Within DFT (PBEsol), Mn4Fe4CO (Pmmm) is found to have a volume of the unit cell (10 atoms) of 107.4 Å³. TiZrSr2O6 (I4/m, tetragonal) was studied in rigid-ion Morse (force field), where its volume of the unit cell equals 262.0 Å³ and its number of formula units Z equals 2. Within PET-MAD-S 1.6 (machine-learned potential), Sr2In (I4/mmm) is found to have a volume of the unit cell (Z = 2) of 246.6 Å³. Within r²SCAN+U+rVV10, TiCu3O4 (P2/m, monoclinic) is found to have a volume of the unit cell of 90.64 Å³ and a number of atoms in the cell of 8. Mg2RaSb2 (P-3m1, trigonal) was studied in r²SCAN+rVV10, where its volume of the unit cell (5 atoms) equals 167.1 Å³. InPtEr (P-62m, hexagonal) was studied in r2SCAN meta-GGA, where its volume of the unit cell (9 atoms) equals 190.3 Å³. Within r²SCAN-L, TiVC2 (P4/mmm) is found to have a volume of the unit cell of 38.16 Å³ and a number of atoms in the cell of 4. LaSbTe (P4/nmm, tetragonal) was studied in r²SCAN+rVV10, where its volume of the unit cell equals 187.1 Å³ and its number of atoms in the cell equals 6. Within rVV10, C12H8AgN5Se3 (C2, monoclinic) is found to have a volume of the unit cell of 755.7 Å³ and a number of formula units Z of 2. TiNdGe (P4/nmm, tetragonal) was studied in r2SCAN meta-GGA, where its volume of the unit cell equals 136.1 Å³, its number of atoms in the cell equals 6 and its volume per atom equals 22.69 Å³. Ge6SSe3Te2 (Pmm2) was studied in r2SCAN meta-GGA, where its volume of the unit cell equals 295.2 Å³ and its number of formula units Z equals 1. Within DFT (PBE), Al2TaTi (P3m1, trigonal) is found to have a volume of the unit cell (Z = 3) of 205.9 Å³ and a volume per atom of 17.16 Å³.